First-principles data

[r2SCAN meta-GGA] YNi₆Ge₄ (R3̄m), (112̄6) surface: surface energy = 1.19 J/m2
[r2SCAN meta-GGA] InAl₃(BO₃)₄ (R32): bulk modulus = 209 GPa
[r2SCAN meta-GGA] LaPtGe₂ (Cmcm), (001) surface, 8.8 Å thick layer: work function = 3.88 eV
[r2SCAN+rVV10 with HSE06 band edges] Ga₄Sb₃As (I4̄2m), As self-interstitial (Asᵢ), at the allowed chemical potentials that minimize its formation energy: formation energy with Fermi level at valence band top (charge +1) = 2.53 eV, formation energy with Fermi level at valence band top (charge 0) = 3.11 eV, formation energy with Fermi level at valence band top (charge -1) = 3.48 eV, formation energy with Fermi level at valence band top (charge -2) = 5.19 eV
[r2SCAN+rVV10] Hg₃ZnS₄ (P4̄3m), temp. 300 K: frequency below which heat is carried (50%) = 33 cm-1, frequency below which heat is carried (90%) = 128 cm-1
[perturbation theory (r2SCAN)] cinnabar-type mercury(II) selenide, temperature: 600, bands: hse06, carriers: electrons, doping: 19: electronic permittivity, as AMSET was given it = 10.1
[r2SCAN+rVV10] amorphous gallium indium zinc oxide (In/(Ga+In+Zn) = 0.26, Zn/(Ga+In+Zn) = 0.2) (remark: a learned potential made the glass): mean Born charge (Ga) = 2.93 e, mean Born charge (In) = 3.22 e, mean Born charge (O) = -2.03 e, mean Born charge (Zn) = 2.12 e
[r2SCAN meta-GGA] CaZrPt₂Ga₂ (P3̄m1): plasma frequency = 4.36 eV, rms Fermi velocity = 5.18 ×10⁵ m/s, resistivity times mean free path = 14.7 ×10⁻¹⁶ Ω m², lowest plasma frequency = 3.98 eV, highest plasma frequency = 4.54 eV, resistivity times mean free path along best axis = 14.5 ×10⁻¹⁶ Ω m²
[r2SCAN meta-GGA] Ba3Mg4In2 (C2/m): calculated band gap = 0.00 eV
[r2SCAN meta-GGA] Zn₂Co₃O₈ (P6₃mc): shear modulus = 69 GPa, Young's modulus = 184 GPa
[sX-LDA] MgC₂ (magnesium dicarbide) (P4₂/mnm), +1.6% biaxial strain parallel to (110): calculated band gap = 3.48 eV
[r2SCAN meta-GGA] Ce4Si2O7Se3 (I41/amd): energy above hull = 0.0 meV/atom, cohesive energy = 6.38 eV/atom, density = 5.89 g/cm³
[r2SCAN+rVV10] C6H4BaN2O5 (P-1): electrons per atom (filled shells, N 2p) = 2.7, band centre from the valence band top (filled shells, N 2p) = -4.88 eV, electrons per atom (filled shells, H 1s) = 0.7, band centre from the valence band top (filled shells, H 1s) = -5.32 eV
[r2SCAN meta-GGA] monoclinic hafnium(IV) oxide, Sr–Lu complex (SrHf–LuHf) (remark: the host may rearrange around Lu_Hf–Sr_Hf(0); the host may rearrange around Sr_Hf(+1)): binding energy (positive if they attract) (Lu_Hf(-1) + Sr_Hf(+1) → Lu_Hf–Sr_Hf(0)) = 0.79 eV
[r2SCAN+rVV10 with HSE06 band edges] Zn₃In₂Se₆ (R3), N-for-Se substitution (NSe), Wyckoff position 3a (0, 0, 0.3) (remark: further charges may be stable): zero phonon line (electron capture at charge 0) = 1.47 eV, relaxation energy (electron capture at charge 0) = 0.41 eV, mean phonon energy (electron capture at charge 0) = 19 meV, lower bound on the Huang Rhys factor (electron capture at charge 0) = 21.5, classical barrier to nonradiative capture (electron capture at charge 0) = 0.69 eV, emission peak if radiative (electron capture at charge 0) = 1.06 eV
[GFN1-xTB (tight binding)] Be3ZnSe4 (P-43m), at 7.5 GPa: lowest optical phonon at the zone centre (negative if imaginary) = 111.2 cm⁻¹
[r2SCAN+U] Na6MnO4 (P63mc): elastic constant (C11) = 92.6 GPa, elastic constant (C12) = 51.7 GPa, elastic constant (C13) = 31.4 GPa, elastic constant (C33) = 108 GPa, elastic constant (C44) = 26.9 GPa
[r2SCAN meta-GGA] SrAg (Pnma): unscreened plasma energy of free electrons = 3.75 eV, least unscreened plasma energy over polarisations = 3.12 eV, lowest plasmon = 4.29 eV, width of clear window above plasmon = 0.00 eV, plasmonic quality −ε1/ε2 at 633 nm = 0.90, sunlight absorbed by an opaque piece = 33 %
[r2SCAN meta-GGA] Cr₂Ir (Cmcm), -1.5% biaxial strain parallel to (001): volume = 12.4 Å³/atom
[r2SCAN + SOC] KNaS₂O₇ (P1̄), holes in the valence band (remark: The holes are so heavy that they may hop rather than move in bands, which the calculation assumes): Seebeck coefficient at 900 K (doping 1e+18 per cm³) = 863 μV/K, Seebeck coefficient at 900 K (doping 1e+19 per cm³) = 665 μV/K, Seebeck coefficient at 900 K (doping 1e+20 per cm³) = 466 μV/K, Seebeck coefficient at 900 K (doping 1e+21 per cm³) = 266 μV/K
[r2SCAN+rVV10] Ba₄PaN₄ (C2/m): states at Fermi level with spin-orbit coupling = 0.16 per eV per atom
[r2SCAN meta-GGA] CaSnS₂ (P2₁/c): field gradient Vzz (Ca) = 1.08 ×10²¹ V/m², field gradient's asymmetry (Ca) = 0.35, quadrupole coupling size (Ca) = 1.07 MHz, highest NQR line (Ca) = 0.226 MHz, field gradient Vzz (Sn) = -11.3 ×10²¹ V/m², field gradient's asymmetry (Sn) = 0.12
[r2SCAN+rVV10] F-43m InAs(110) on P42/nmc HfO2(100): work of separation = 0.77 J/m², shortest distance across = 2.18 Å, interface dipole = 0.96 eV
[OFR2] MnFeGe (P63/mmc), at 3 GPa: volume = 11.7 Å³/atom
[r2SCAN meta-GGA] BaRuIn₃ (Pm3̄m): absorption of a small sphere in water (400 to 700 nm) = 11 μm²/μm³, absorption of a small sphere in water (700 to 1350 nm) = 3.6 μm²/μm³
[r2SCAN with HSE06 band edges] Ba₂B₄Se₁₃ (P2₁/c), Cl-for-Se substitution (ClSe), crystallographic site 4e, x/a = 0.46, y/b = 0.23, z/c = 0.94: unpaired electrons (charge +1) = 0.00, unpaired electrons (charge 0) = 1, unpaired electrons (charge -1) = 0.00
[r2SCAN+rVV10] P63/mcm Ti5Si3(10-10) on P4/mmm CoPt(100): work of separation = 5.51 J/m², shortest distance across = 2.33 Å, contact potential = -0.71 eV
[MS-B86bl] TiV₂Se₆, neutral antisite Ti on the vanadium sublattice (Ti_V) in a sheet, 27 atoms/cell (remark: doubtful): work function = 5.41 eV
[r2SCAN+U] TlNi(CO₃)₂ (R3̄): electron density of states mass = 4.5 m_e, effective density of conduction states at 300 K = 2.4e+20 per cm³, distance to the next conduction band of its spin = 2.67 eV, hole mass = 6.3 m_e, hole density of states mass = 6.6 m_e, effective density of valence states at 300 K = 4.2e+20 per cm³
[DFT-LDA] BAlAs₂ (Pmm2), -3% biaxial strain parallel to (001): energy relative to the unstrained cell = 18.86 meV/atom, mean in-plane stress, positive in tension = -5.966 GPa
[r2SCAN meta-GGA] Li4SeS (P4/mmm): elastic constant (C11) = 81.4 GPa, elastic constant (C12) = 15.8 GPa, elastic constant (C13) = 18.5 GPa, elastic constant (C33) = 79.2 GPa, elastic constant (C44) = 32.4 GPa, elastic constant (C66) = 30.1 GPa
[r2SCAN+rVV10] Cs₆OBr₃ (R3̄c): mean Bader basin volume (Cs) = 43.2 Å³, mean Bader basin volume (O) = 19.0 Å³, mean Bader basin volume (Br) = 47.6 Å³